Mo2TiTa in #12 / optB88-vdW / unit-cell volume: 131.7 Å³ / number of formula units Z: 2
perovskite yttrium scandate / SevenNet-0+D3(BJ) (machine-learned potential) / unit-cell volume: 246.3 Å³ / number of atoms in the cell: 20
Ag7Ge in #225 / SOGGA / unit-cell volume: 525.5 Å³ / number of formula units Z: 4
Ac2BiTe in Fd-3m / r²SCAN / unit-cell volume (Z = 16): 2525 Å³
Nb2Si in I4/mcm / HSE06 / unit-cell volume: 192.9 Å³ / number of atoms in the cell: 12
SnPbSe2 in #129 / HSEsol / unit-cell volume: 218.8 Å³ / number of formula units Z: 2 / volume per atom: 27.36 Å³
SnSeS in #127 / mBEEF / unit-cell volume: 292.8 Å³ / number of formula units Z: 4
Sn6AuAg2Ni3Pd3 in #146 / r²SCAN+rVV10 / unit-cell volume (hexagonal axes, Z = 3): 802.3 Å³
Cu3Co in #139 / EAM (force field) / unit-cell volume (8 atoms): 93.14 Å³
LiNa4F5 in #139 / r²SCAN / unit-cell volume: 228.7 Å³ / number of formula units Z: 2
AgCo2Zr2 in #71 / PET-OMat-S (machine-learned potential) / unit-cell volume: 166.0 Å³ / number of atoms in the cell: 10 / volume per atom: 16.60 Å³
Sn3S2Te4 in #156 / r²SCAN+D3(BJ) / unit-cell volume (Z = 1): 262.6 Å³
Bi2WO6 in Aea2 / PET-OMat-S (machine-learned potential) / unit-cell volume: 518.9 Å³ / number of formula units Z: 4
Ga5PAs3Sb in Imm2 / GFN1-xTB (tight binding) / unit-cell volume: 492.7 Å³ / number of formula units Z: 2
OsTm4LaTe4 in #139 / r²SCAN+rVV10 / unit-cell volume (Z = 2): 550.4 Å³
MnNa4OF4 in #8 / r²SCAN+U / unit-cell volume: 482.4 Å³ / number of formula units Z: 4